{"formula": "Mg3Hg", "sg": "No. 155", "xc": "DFT-r2SCAN", "distance to the convex hull [meV per atom]": 39, "E_coh per atom [eV atom⁻¹]": 1.54, "DOS at E_F [per eV per atom]": 0.37, "band value of the electronic specific heat coefficient [mJ/(mol K²)]": 3.48, "mass per unit volume [g/cm^3]": 5.26, "ΔH_f (incl. SOC) [eV atom⁻¹]": -0.175, "experimental value": "Mg3Hg (phase not stated): formation enthalpy = -84.5 kJ/mol (298 K, Knudsen effusion mass spectrometry)"}